Simulation summary

formula  symmetry  case  theory  result  experiment
kesterite-type Cu2ZnGeTe4 (001)/ReO3-type ScF3 (100)  -  -  r²SCAN+rVV10  work of separation 0.32 J/m²; shortest distance across 2.00 Å; interface dipole -0.31 eV  -
elpasolite LaNaCs2F6  -  -  r²SCAN  formation energy -3.54 eV/atom  -
FeZnRb4Cs2O5  Cm  -  r²SCAN+U  calculated least direct gap 1.97 eV  -
FeCu2Ba2F12 (0 1 0) surface  P-1  outermost layer a half-occupied layer of F, subsurface a half-occupied layer of F, a half-occupied layer of Fe, a half-occupied layer of F, a half-occupied layer of F and F  r²SCAN  moment within spheres of topmost atoms (Fe) 3.72 μB; moment within spheres of topmost atoms (Cu) 0.95 μB  -
Ca2NdBiO6  R3  -  r²SCAN  distance to the next valence band 0.01 eV  -
Cs2SiTe3  C2/m  -  DD-r²SCANH with spin-orbit coupling  excess of the least direct gap over the band gap by DD-r2SCANH 0.06 eV  -
Na4GeSe4·14H2O  C2  -  r²SCAN+rVV10  energy above hull 0.0 meV/atom; cohesive energy 3.52 eV/atom; density 2.29 g/cm³  Na4GeSe4(H2O)14 (monoclinic): density 2.173 g/cm³ (calculated from X-ray cell)
Ni3GaC  R-3m  -  GGA-PBEsol  volume 10.4 Å³/atom  -
NiPtCo4Fe4  Amm2  -1.5% uniaxial deformation along [001]  r²SCAN  density of states within about 0.2 eV of the Fermi level 0.734 states/eV per atom; spin polarisation near the Fermi level -67.66 %; largest spin moment on one atom 2.955 μB  -
Pt2GeO6  C2/m  -  r²SCAN+rVV10  energy above hull 107 meV/atom; cohesive energy 4.69 eV/atom; density 9.02 g/cm³; formation energy with spin-orbit coupling -0.992 eV/atom  -
Mo3GaC2  P63/mmc  -  GGA-PBEsol  formation energy -0.10 eV/atom  -
Ga2Rh7Sr3  R-3m  -  r²SCAN  plasma frequency 2.61 eV; rms Fermi velocity 3.80 ×10⁵ m/s; resistivity times mean free path 29.1 ×10⁻¹⁶ Ω m²; lowest plasma frequency 2.05 eV; highest plasma frequency 2.85 eV; resistivity times mean free path along best axis 25.1 ×10⁻¹⁶ Ω m²  -